CaTaNbO6 (P-31c) by r²SCAN → conventional cell volume 239.0 Å³, number of formula units Z 2